Simulation summary

According to PBEsol+DMFT, Co5Al4Ge (cobalt aluminum germanide) (space group P4/mmm, #123) has a Sommerfeld constant of 25.14 mJ/(mol K²).

According to PBEsol+DMFT, PdAu2 (space group Cmmm) has a Sommerfeld constant of 2.007 mJ/(mol K²).

At the r2SCAN level, UPuRuPd (space group F-43m) shows a formation energy relative to the convex hull of 97 meV/atom, a cohesive energy Ec of 5.15 eV atom⁻¹, an electronic DOS g(EF) of 0.48 per eV per atom, a Sommerfeld parameter γ from the bare DOS at EF of 4.48 mJ/(mol K²), a density of 16.5 g/cm3 and a formation energy per atom including spin-orbit coupling of -0.416 eV atom⁻¹.

At the r2SCAN level, the La-Rh-Zn compound La2Rh5Zn12 (space group R-3m, #166) shows a formation energy relative to the convex hull of 94 meV/atom, a cohesive energy Ec of 3.20 eV atom⁻¹, an electronic DOS g(EF) of 0.45 per eV per atom, a Sommerfeld parameter γ from the bare DOS at EF of 20.1 mJ/(mol K²) and a density of 8.47 g/cm3.